compound & space group & method & local spin moment on Ti [Bohr magnetons] \\
\hline
hexagonal Ti$_5$Si$_3$ & - & RPBE & 0.00 \\
TiAu$_2$ & I4/mmm & r2SCANh & 0.76 \\